{"formula": "MnZrI₆", "sg": "P3̄1c", "xc": "r2SCAN+U+rVV10", "E_above_hull [meV/atom]": 0.0, "crystallographic density Dx [g/cm3]": 4.99, "formation energy with SOC [eV atom⁻¹]": -0.968}
{"formula": "C₁₆H₁₂Br₂CuN₈", "sg": "P1̄", "xc": "r2SCAN+rVV10", "Cu-site Vzz [×10²¹ V/m²]": -4.00, "asymmetry parameter of the electric field gradient at Cu": 0.18, "absolute value of the nuclear quadrupole coupling constant of copper [MHz]": 21.3, "highest nuclear quadrupole resonance frequency of copper [MHz]": 10.7, "Br-site Vzz [×10²¹ V/m²]": 29.9, "asymmetry parameter of the electric field gradient at Br": 0.23}
{"formula": "Ti₂CP", "sg": "P6₃/mmc", "xc": "DFT (r2SCAN)", "bulk modulus B [GPa]": 194}
{"formula": "Au₂ZnGeTe₄", "sg": "I4̄2m", "xc": "DFT (PBEsol)", "formation energy [eV atom⁻¹]": -0.07}
{"formula": "LaSbS2Br2", "sg": "P21/c", "case": "La vacancy, site 4e at 0.38 0.62 0.26, in the growth that favours it most", "xc": "r2SCAN+rVV10 with HSE06 band edges", "remark": "further charges may be stable", "formation energy at the VBM for charge state +1 [eV]": 1.98, "formation energy at the VBM for charge state 0 [eV]": 3.33, "formation energy at the VBM for charge state -1 [eV]": 3.45, "formation energy at the VBM for charge state -3 [eV]": 6.66}
{"formula": "MnGaSi", "sg": "I4/mmm", "case": "neutral point defect Oᵢ, 30-atom supercell", "xc": "SG4", "density of states N(E) averaged over approximately EF ± 0.4 eV [states/eV per atom]": 0.594}
{"formula": "Si₆H₂₂N₂O₆P₂", "sg": "P2₁/c", "xc": "vdW-DF-C09", "remark": "doubtful", "directionally averaged hole effective mass (harmonic mean) [m_e]": 3.089}
{"formula": "uranium trisilicide (USi₃)", "sg": "Pm3̄m", "xc": "DFT (r2SCAN)", "U 6d orbital occupancy per atom": 3.4, "occupied U 6d band center relative to the Fermi level [eV]": -4.67, "U 5f orbital occupancy per atom": 3.2, "occupied U 5f band center relative to the Fermi level [eV]": -1.08, "Si 3p orbital occupancy per atom": 2.3, "occupied Si 3p band center relative to the Fermi level [eV]": -3.69}
{"formula": "C11H13N3O3", "sg": "P-1", "xc": "hybrid DFT (HSE06)", "calculated band gap [eV]": 5.01}
{"formula": "Li₃CoH₆", "sg": "C2/m", "xc": "DFT (r2SCAN)", "E_above_hull [meV/atom]": 25, "E_coh [eV atom⁻¹]": 2.71, "crystallographic density Dx [g/cm3]": 2.01}
{"formula": "dysprosium oxysulfide (Dy₂O₂S)", "sg": "P3̄m1", "xc": "DFT (r2SCAN)", "absolute value of the nuclear quadrupole coupling constant of sulfur [MHz]": 2.74, "highest nuclear quadrupole resonance frequency of sulfur [MHz]": 1.37}
{"formula": "Nb₂VSe₄(2 0 1̄) surface", "sg": "C2/m", "case": "top layer Se, then Se and Nb", "xc": "DFT (r2SCAN)", "local magnetic moment of the topmost V atoms [μ_B]": 2.16}
{"formula": "ordered YSe₁.₇₅S₀.₂₅", "sg": "P1", "xc": "r2SCAN with spin–orbit coupling", "valence-band spin splitting Δv [meV]": 0.00, "valence-band spin-splitting constant [eV Å]": 0.23, "spin-splitting energy ΔE (CB) [meV]": 0.00}
{"formula": "MnGeO₄", "sg": "Cmmm", "xc": "r2SCAN+U", "electron density-of-states effective mass [m_e]": 0.55, "effective DOS Nc (T = 300 K) [per cm³]": 1e+19, "E(next same-spin CB) − E(lowest CB) [eV]": 0.95, "mh [m_e]": 1.6, "effective hole mass for density of states calculations [m_e]": 1.5, "valence band effective density of states Nv at room temperature [per cm³]": 4.8e+19}
{"formula": "Ba₂NdAlO₅", "sg": "P2₁", "xc": "DFT (r2SCAN)", "C44 [GPa]": 25.5, "C55 [GPa]": 47.5, "C66 [GPa]": 51.4, "C15 [GPa]": -11.4, "C25 [GPa]": -14.4, "C35 [GPa]": -3.2}
{"formula": "Y2CuAgSn2", "sg": "Pm", "xc": "DFT (r2SCAN)", "DOS at EF with SOC [per eV per atom]": 0.13}